r²SCAN+rVV10 shifted to the HSE06 gap run on AgRb4Cl6 in #128 finished: calculated absorption edge offset above Eg = 0.11 eV, energy at which direct absorption first reaches 10 per micrometre = 2.28 eV, α_direct at λ = 589 nm = 1.2 per μm, η_max of an ideal 0.5 μm thick solar cell (direct transitions only) = 22.6 %
r²SCAN+rVV10 run on InYSrBr6 in #163 finished: Vzz(Sr) = 1.63 ×10²¹ V/m², asymmetry parameter of the electric field gradient at Sr = 0.00, Sr quadrupolar coupling constant CQ (absolute value) = 12.0 MHz, position of the highest-frequency peak in the strontium NQR spectrum = 2.00 MHz, Vzz(Y) = -0.062 ×10²¹ V/m², asymmetry parameter of the electric field gradient at Y = 0.00
r2SCAN meta-GGA run on K2SrRu2O7 in I4/mmm, (001) surface finished: surface ionization potential (IP) = 3.4 eV
r²SCAN with HSE06 band edges run on α-TeO2 in P41212, S on O's site, in the growth that favours it most (remark: further charges may be stable) finished: defect formation energy at mid-gap = 2.20 eV
r2SCAN meta-GGA run on PbSr3Na2O6 in #12 finished: Pb–O nearest-neighbor distance = 2.26 angstrom, Sr–O nearest-neighbor distance = 2.45 angstrom, Na–O nearest-neighbor distance = 2.50 angstrom
r2SCAN meta-GGA run on Y2Pt4In3Ge in P-4m2 finished: B0 = 119 GPa
r2SCAN meta-GGA run on Tl2EuSr in #123 finished: mean Bader basin volume V_Bader of Sr = 22.1 Å³, mean Bader basin volume V_Bader of Eu = 23.2 Å³, mean Bader basin volume V_Bader of Tl = 42.0 Å³
r²SCAN+U+rVV10 run on AgMnBr4 in C2/m finished: mean atomic volume = 27 Å^3/atom
HSE06 hybrid DFT run on InHgAsSe in #160, carbon on the arsenic site (C_{As}) finished: (1-/0) charge transition level above the VBM = 0.02 eV, (1-/0) charge transition level below the CBM = 0.18 eV
r²SCAN+U+rVV10 run on VRb2Cl5 in #42 finished: V quadrupolar coupling constant CQ (absolute value) = 14.1 MHz, position of the highest-frequency peak in the vanadium NQR spectrum = 2.89 MHz
r2SCAN meta-GGA run on RuB2 in Pmmn finished: B quadrupolar coupling constant CQ (absolute value) = 0.611 MHz, position of the highest-frequency peak in the boron NQR spectrum = 0.330 MHz
r2SCAN meta-GGA run on Sn2ZnCuBa2 in #187 finished: Ba 5d projected DOS at the Fermi level (states/eV per Ba atom) = 0.23, Cu 3d projected DOS at the Fermi level (states/eV per Cu atom) = 0.14, Zn 3d projected DOS at the Fermi level (states/eV per Zn atom) = 0.010, Sn 5s projected DOS at the Fermi level (states/eV per Sn atom) = 0.012, Sn 5p projected DOS at the Fermi level (states/eV per Sn atom) = 0.69
r²SCAN+U run on Rb2NaTiF6 in Immm finished: per-atom electron population of the occupied Rb(4p) states = 6.0, band center ε_4p − E_VBM of occupied Rb states = -11.18 eV, per-atom electron population of the occupied Ti(3d) states = 2.0, band center ε_3d − E_VBM of occupied Ti states = -3.75 eV, per-atom electron population of the occupied F(2p) states = 5.7, band center ε_2p − E_VBM of occupied F states = -5.59 eV
r²SCAN shifted to the HSE06 gap run on Na6O5PBr in #216 finished: long-wavelength limit of the optical refractive index n∞ = 1.55, electronic contribution to the dielectric constant = 2.41, refractive index n (λ = 589 nm) = 1.58, Abbe number = 35, energy at which direct absorption first reaches 1 per micrometre = 4.05 eV, calculated absorption edge offset above Eg = 0.08 eV
HSE06 hybrid DFT run on infinite-layer CuSrO2 in #123, arsenic on the copper site (As_{Cu}), 1/8 substitution (remark: doubtful) finished: substitution energy E_sub = -1.1 eV
SevenNet-l3i5 (machine-learned potential) run on Cu7Ti5 in #164 finished: mean atomic volume = 14 Å^3/atom
r2SCAN meta-GGA run on Ga2Se2Te in #109, (100) in-plane biaxial strain of -0.5% finished: calculated minimum direct energy gap = 2.168 eV
HSE06 hybrid DFT run on TiCuLa2S5 in #36 finished: magnitude of the largest Ti magnetic moment within atomic spheres = 0.74 μ_B
HSE06 hybrid DFT run on HfCrNa2S4 in #10 finished: calculated band gap = 0.9 eV
r²SCAN+U run on MnSeO4 in #63 finished: average spin moment per Mn atom including induced moments = 5 μ_B
HSE06 hybrid DFT run on Mg4CaS5 in #12 finished: calculated band gap = 4.2 eV
derived from AMSET without the carriers' screening of phonons (r²SCAN's bands fitted to HSE06's, with spin-orbit coupling), and from the phonons' Boltzmann equation (r²SCAN+rVV10) run on CuMgAuSiTe4 in I-4 finished: dimensionless figure of merit at 600 K, optimized over hole concentration, with the phonon thermal conductivity scaled from 300 K = 1.68
r2SCAN meta-GGA run on AlGa4IrSc in #123 finished: resistivity–mean free path product along the worst axis = 20.6 ×10⁻¹⁶ Ω m²
r²SCAN+rVV10 run on EuBaSiS4 in #11 (remark: has imaginary modes) finished: frequency of the most unstable phonon mode = -24 cm^-1, largest phonon frequency in the Brillouin zone = 571 cm^-1, maximum longitudinal phonon frequency at the Gamma point = 571 cm^-1
r²SCAN shifted to the HSE06 gap run on CsPdS2O8 in #12 finished: calculated absorption edge offset above Eg = 0.52 eV, energy at which direct absorption first reaches 10 per micrometre = 2.81 eV, α_direct at λ = 589 nm = 0.00 per μm, η_max of an ideal 0.5 μm thick solar cell (direct transitions only) = 7.5 %
r2SCAN meta-GGA run on τ-boride Al3Co20B6 (100) surface, terminated by a half-occupied layer of Al over B finished: outward displacement of the outermost Al atoms relative to the slab centre = -0.28 angstrom
r²SCAN+rVV10 run on Y5Ge3(0001) [P63/mcm]/WSe2(0001) [P63/mmc] (remark: this method failed a lab check: work of separation) finished: interface separation energy = 0.96 J/m²
r2SCAN meta-GGA run on Sn4Pd3MgBa2 in #115 finished: Mg quadrupolar coupling constant CQ (absolute value) = 1.35 MHz, position of the highest-frequency peak in the magnesium NQR spectrum = 0.404 MHz
r2SCAN meta-GGA run on TbBO3 in Ama2 (remark: 4f levels left out) finished: ΔE_hull = 90 meV/atom, crystallographic density Dx = 6.05 g/cm³
HSE06 with spin–orbit coupling run on ScBiSe3 in #160, hole carriers finished: maximum PF/τ at 300 K = 3.1 ×10¹⁰ W/(m K² s), maximum PF/τ at 600 K = 11 ×10¹⁰ W/(m K² s), maximum PF/τ at 900 K = 21 ×10¹⁰ W/(m K² s)
M06 run on Cr2AgScO8 in #119 finished: calculated band gap = 2.9 eV
r2SCAN meta-GGA run on InCuPtZr in #216 finished: average net Bader charge per Zr atom = 1.66 e, average net Bader charge per Pt atom = -1.66 e, average net Bader charge per Cu atom = -0.35 e, average net Bader charge per In atom = 0.35 e